Calculated properties

A missing gallium atom adjacent to an aluminum substitutional on gallium in GaInO4Zn [P2/m] (an ordered alloy) was studied in r2SCAN (remark: the host may rearrange around Al_Ga–v_Ga(0); Al_Ga–v_Ga can rearrange into a lower defect), where its (0/2-) transition level above the valence band equals 0.51 eV. Fe6InY12 [Im-3] was studied in r2SCAN, where its smallest iron–iron separation d_min equals 2.19 angstrom, its closest Y–Fe contact distance equals 2.78 angstrom and its closest Y–In contact distance equals 3.48 angstrom. Within r2SCAN, Mg2FeRh4Ge [P4/mmm] is found to have a modulus of rigidity of 92.1 GPa, a Young's modulus of 236 GPa, a transverse contraction ratio of 0.28, a density of 8.83 g/cc, a bulk modulus of 179 GPa and a universal anisotropy factor A_U of 0.02. B2Ru5SnY2 [P4/mbm] was studied in r2SCAN, where its Y 4d projected DOS at the Fermi level (states/eV per Y atom) equals 0.29, its Ru 4d projected DOS at the Fermi level (states/eV per Ru atom) equals 1.19, its Sn 5s projected DOS at the Fermi level (states/eV per Sn atom) equals 0.011, its Sn 5p projected DOS at the Fermi level (states/eV per Sn atom) equals 0.18 and its B 2p projected DOS at the Fermi level (states/eV per B atom) equals 0.18. Within r²SCAN+rVV10, PtSb2Sr [P2_1/m] is found to have an enthalpy of formation of -0.84 eV/atom. Ca2Cu2HfS5 [C2/m] was studied in r2SCAN, where its Ca RMS displacement per axis at 298 K equals 0.121 angstrom, its Cu RMS displacement per axis at 298 K equals 0.115 angstrom, its Hf RMS displacement per axis at 298 K equals 0.088 angstrom and its S RMS displacement per axis at 298 K equals 0.092 angstrom. ordered In0.25Al0.75Sb [Cm] was studied in AM05, where its frequency of the lowest Γ-point optical mode (negative values denote imaginary frequencies) equals 41.89 cm-1. B2MnO6Sn [R-3] was studied in GW (G0W0@r²SCAN), where its theoretical minimum direct band gap equals 4.82 eV, its theoretical electronic band gap E_g with SOC included equals 4.83 eV, its Z factor at the valence band edge equals 0.77 and its Z factor at the conduction band edge equals 0.83. Al on Mg's site in MgCuAs [P4/nmm] (in the growth that favours it most) was studied in r²SCAN with HSE06 band edges (remark: further charges may be stable), where its formation energy at the VBM for charge state +1 equals 1.27 eV and its formation energy at the VBM for charge state 0 equals 1.49 eV. Within PBEsol, Cs2SrCdSb2 [P-4m2] is found to have a mean atomic volume of 39.8 Å^3/atom. Within r2SCAN, In3Mg5 [Fmmm] (remark: metallic, and in good metals electrons carry most of the heat) is found to have a Pugh's ductility index (B/G) of 2.13, a longitudinal speed of sound of 4.19 km s⁻¹, a sound velocity v_T (shear mode) of 2.25 km s⁻¹, a mean acoustic wave velocity of 2.51 km s⁻¹, a Θ_D of 265 K and a lower limit of lattice thermal conductivity of 0.61 W m-1 K-1. Within r²SCAN shifted to the HSE06 gap, zircon-type AsHoO4 is found to have a zero-frequency electronic refractive index of 1.79, a high-frequency dielectric constant of 3.21, a real part of the complex refractive index at 589 nm of 1.81, a double refraction at long wavelengths of 0.092, a birefringence at a wavelength of 589 nm of 0.095 and an Abbe number of 59. Hf6N [P-31m] was studied in r2SCAN, where its ω_p equals 2.41 eV, its Fermi velocity v_F (rms) equals 2.59 ×10⁵ m/s, its interconnect figure of merit ρλ equals 23.6 ×10⁻¹⁶ Ω m², its smallest intraband plasma frequency equals 2.11 eV, its plasma frequency along the direction where it is highest equals 2.91 eV and its electrical resistivity times electron mean free path (ρ·λ) for transport along the best axis equals 16.3 ×10⁻¹⁶ Ω m². Within r2SCAN, Cu4Hf2Si4Zr [Immm] is found to have a 450 nm reflectance of 53 %, a 550 nm reflectance of 50 %, a 633 nm reflectance of 48 % and a 650 nm reflectance of 47 %. Within HSE06, Ga on Si's site next to Ti on Si's site in 4H-SiC [P63mc] is found to have an E_b (energy cost of separating the pair) for Fermi level at the valence band maximum of 0.03 eV, an E_b (energy cost of separating the pair) for Fermi level in the middle of the gap of 0.07 eV, an E_b (energy cost of separating the pair) for Fermi level at the conduction band minimum of -0.05 eV and an E_b (energy cost of separating the pair) for neutral pair from neutral constituents of 0.03 eV. Within r2SCAN, NbRh6Zn5 [Cmmm] is found to have an imaginary dielectric function ε_2 (interband only) at 0.5 eV of 56, an imaginary dielectric function ε_2 (interband only) at 0.75 eV of 33, an imaginary dielectric function ε_2 (interband only) at 1 eV of 30, an imaginary dielectric function ε_2 (interband only) at 1.25 eV of 26, an imaginary dielectric function ε_2 (interband only) at 1.5 eV of 24 and an imaginary dielectric function ε_2 (interband only) at 2 eV of 22. CaNbO7Si2 [C2] was studied in r2SCAN, where its μ_Nb equals 0.48 Bohr magnetons. Within r2SCAN, BaCa2Ga2 [I4/mmm] is found to have a theoretical bandgap energy of 0.00 eV. Within r2SCAN, Ge2PtYZn [I-4m2] is found to have a mean atomic volume of 18.0 Å^3/atom. Within r2SCAN, Bi2Nb3Ti3 [R32] is found to have a DOS at E_F with SOC of 1.03 per eV per atom. Within r²SCAN+rVV10, Cd3In2Se6 [R3] is found to have a Bader volume averaged over Cd sites of 21.8 Å3, a Bader volume averaged over In sites of 21.3 Å3 and a Bader volume averaged over Se sites of 34.8 Å3. Within r²SCAN with spin–orbit coupling, free holes in B2CRh2Th [I4/mmm] (remark: The undoped crystal's own electrons and holes change the coefficient by 10 μV/K or more up to 10²¹ per cm³ at 300 K, up to 10²¹ at 600 K and up to 10²¹ at 900 K, and the second set's often at heavier doping and lower temperature too. Those values, of which some even have their sign reversed, hang on the overlap, and on giving electrons and holes the same relaxation time. r2SCAN can close a real gap) is found to have a Seebeck coefficient (1e+18 cm⁻³ doping, 300 K) of 1 μV K⁻¹, a Seebeck coefficient (1e+19 cm⁻³ doping, 300 K) of 1 μV K⁻¹, a Seebeck coefficient (1e+20 cm⁻³ doping, 300 K) of 1 μV K⁻¹ and a Seebeck coefficient (1e+21 cm⁻³ doping, 300 K) of 0 μV K⁻¹. A missing boron atom in B4O7Sn [Pmn2_1] (site 4b at 0.25 0.82 0.91, in the growth that favours it most) was studied in r²SCAN with HSE06 band edges (remark: further charges may be stable), where its formation energy at the VBM for charge state 0 equals 4.98 eV, its formation energy at the VBM for charge state -1 equals 5.65 eV, its formation energy at the VBM for charge state -2 equals 6.68 eV and its formation energy at the VBM for charge state -3 equals 8.04 eV. Within r²SCAN+U, Fe4O9Ta2 [Cc] is found to have an iron 3d occupation number per atom of 6.2, an occupied Fe 3d band center relative to the valence band maximum of -3.57 eV, a tantalum 5d occupation number per atom of 2.4, an occupied Ta 5d band center relative to the valence band maximum of -5.63 eV, an oxygen 2p occupation number per atom of 5.1 and an occupied O 2p band center relative to the valence band maximum of -4.44 eV.